DFT results

Ti4Ni3Cu (P2) | r²SCAN | energy above the hull (EAH) 64 meV/atom | atomisation energy per atom 4.85 eV per atom | density of states at the Fermi level 0.83 per eV per atom | unrenormalized Sommerfeld coefficient γ0 15.76 mJ/(mol K²) | density ρ 6.57 g/cc
LaNiAgGa2 (P4/nmm, No. 129) | r²SCAN | energy above the hull (EAH) 23 meV/atom | atomisation energy per atom 3.95 eV per atom | density of states at the Fermi level 0.62 per eV per atom | unrenormalized Sommerfeld coefficient γ0 7.30 mJ/(mol K²) | density ρ 7.73 g/cc
Zr9Mo4Fe (P63/mmc) | r²SCAN | energy above the hull (EAH) 38 meV/atom | atomisation energy per atom 5.64 eV per atom | density of states at the Fermi level 0.94 per eV per atom | unrenormalized Sommerfeld coefficient γ0 31.1 mJ/(mol K²) | density ρ 7.42 g/cc
ScPd6Al (P4/mmm, No. 123) | r²SCAN | energy above the hull (EAH) 21 meV/atom | atomisation energy per atom 4.77 eV per atom | density of states at the Fermi level 0.71 per eV per atom | unrenormalized Sommerfeld coefficient γ0 13.36 mJ/(mol K²) | density ρ 9.77 g/cc